At the DFT-r2SCAN level, GdBe13 in Fm-3c shows an electrons per atom (filled shells, Gd 5d) of 2.1, a band centre from the Fermi level (filled shells, Gd 5d) of -2.50 eV, an electrons per atom (filled shells, Gd 4f) of 7.0 and a band centre from the Fermi level (filled shells, Gd 4f) of -4.68 eV.

At the DFT-r2SCAN level, Sr3Be on amorphous Al2O3 (remark: a learned potential made the glass) shows a work function of the parted electrode of 2.614 eV.

According to MEAM (force field), PdV5 in Cmmm, #65 (-2.25% uniaxial strain along [001]) (remark: doubtful: it relaxed to a cell whose proportions differ from the given one's by over 8%) has an energy relative to the unstrained cell of 1.356 meV/atom and a uniaxial stress, positive in tension of -1.518 GPa.

According to r2SCAN+rVV10, amorphous Si74N17O9 at 2.383 g/cm³ (remark: a learned potential made the glass) has a harmonic heat capacity (100 K) of 0.266 J/(g K), a harmonic heat capacity (150 K) of 0.432 J/(g K), a harmonic heat capacity (200 K) of 0.561 J/(g K), a harmonic heat capacity (250 K) of 0.657 J/(g K), a harmonic heat capacity (300 K) of 0.729 J/(g K) and a harmonic heat capacity (400 K) of 0.824 J/(g K).

At the DFT-PBEsol level, AlAuMg2Te4 in I-42m, #121 shows a density of 5.193 g/cm³, a mean distance to the nearest neighbour of 2.681 Å, a lattice constant a of 6.319 Å, a lattice constant c of 12.54 Å and a mean distance from the Au site to its 4 nearest neighbours of 2.740 Å.

According to HSE06 + SOC, the interface of Zn0.625Mg0.375S0.4375Te0.5625 with CdMgSe (Cd content 25%) on a (001) InP substrate has an electron barrier from the first layer into the second of -0.356 eV, a hole barrier from the first layer into the second of 0.891 eV, a calculated first layer's gap of 2.320 eV and a calculated second layer's gap of 2.855 eV.

According to r2SCAN + SOC, electrons in D024 Pt3Ti in P6_3/mmc, #194 (remark: The undoped crystal's own electrons and holes change the coefficient by 10 μV/K or more up to 10²¹ per cm³ at 300 K, up to 10²¹ at 600 K and up to 10²¹ at 900 K, and the second set's often at heavier doping and lower temperature too. Those values, of which some even have their sign reversed, hang on the overlap, and on giving electrons and holes the same relaxation time. HSE06 gives these bands no gap) has a highest power factor over relaxation time (300 K) of 4.1 ×10¹⁰ W/(m K² s) and a highest power factor over relaxation time (600 K) of 2.4 ×10¹⁰ W/(m K² s).

At the DFT-PBEsol level, Al4Ni2IrCu in Pmm2, #25 shows a lowest optical phonon at the zone centre (negative if imaginary) of 46.56 cm⁻¹, an electron-phonon coupling constant λ of 0.290 and an electrons' mean free path at 300 K of 14.42 nm.

At the DFT-HSE06 level, CuAg2Te2S6 in C2/m, #12 shows a sizes of the largest moments within atomic spheres (Cu) of 0.47 μB.

At the DFT-HSE06 level, the Si 2p3/2 core level of SiO2 in Ibam, #72 shows a binding energy from the valence band top of 98.98 eV.

At the DFT-r2SCAN level, La4ZnGaN in Cmcm (remark: metallic, and in good metals electrons carry most of the heat) shows a bulk over shear modulus of 2.25, a longitudinal sound speed of 3.89 km/s, a transverse sound speed of 2.05 km/s, a mean sound speed of 2.29 km/s, a Debye temperature of 225 K and a minimum lattice thermal conductivity of 0.48 W/(m K).

According to r2SCAN+rVV10, GeAs2Te4 in R-3m, #166 (no spin) has a formation energy of 0.00 eV per atom.

At the r2SCAN+U level, Ti3Bi4O12 in Cc, #9 shows a magnetic moment of 0.00 μB per atom.

At the r2SCAN with HSE06 band edges level, Ce incorporated on the Y sublattice (CeY) in Y4GeO8 in Pnma, #62 (site 4c at 0.02 0.25 0.03) shows a transition level above valence band (+1/0) of 3.43 eV and a transition level below conduction band (+1/0) of 1.58 eV.

At the DFT-PBEsol level, SrPtZn in P63/mmc shows a lowest optical phonon at the zone centre (negative if imaginary) of 56.34 cm⁻¹, a resistivity from phonons at 300 K (in the basal plane) of 8.499 μΩ cm, a resistivity from phonons at 300 K (along c) of 16.61 μΩ cm, an electron-phonon coupling constant λ of 0.233 and an electrons' mean free path at 300 K of 16.70 nm.

According to RS-DDH, SiSSe in C2/m (at 4 GPa) has a calculated smallest direct gap of 3.777 eV.